Calculated properties

- A15 Ta3Si: DFT (PBEsol) cell volume V 130.9 Å³, number of formula units Z 2
- rhombohedral lanthanum nickel germanide (LaNiGe2) in No. 166: DFT (PBEsol) cell volume V (hexagonal axes, 12 atoms) 227.6 Å³
- Hf3Nb3C4 in P3m1: DFT (r2SCAN) cell volume V (10 atoms) 141.4 Å³, volume per atom 14.14 Å³
- orthorhombic lanthanum bismuth oxide (La2BiO2) in No. 67: DFT (r2SCAN) cell volume V 945.6 Å³, number of formula units Z 8
- tetragonal Ti-Co-Cu compound Ti5Co4Cu in No. 123: EAM (force field) cell volume V (10 atoms) 142.9 Å³
- monoclinic tantalum tungsten chromium nitride (Ta2W3CrN6) in No. 12: DFT (r2SCAN) cell volume V (24 atoms) 241.2 Å³
- YPo in Fm-3m: SOGGA11 cell volume V (8 atoms) 253.9 Å³
- NaLiPo in P4/nmm: r2SCAN+rVV10 cell volume V (Z = 2) 159.7 Å³, volume per atom 26.62 Å³
- rhombohedral strontium scandium oxide (Sr3Sc4O9) in No. 166: DFT (PBEsol) cell volume V (hexagonal axes) 651.1 Å³, number of atoms in the cell 48
- BiAlF6 in R-3: PET-MAD-S 1.6 (machine-learned potential) (remark: doubtful: it relaxed to a cell whose proportions differ from the given one's by over 8%) cell volume V (hexagonal axes, Z = 3) 327.8 Å³
- trigonal sodium zirconium arsenide (Na2ZrAs2) in No. 164: DFT (r2SCAN) cell volume V 114.7 Å³, number of atoms in the cell 5
- monoclinic silica in No. 9: MACE-MPA-0 (machine-learned potential) cell volume V 379.9 Å³, number of formula units Z 8, volume per atom 15.83 Å³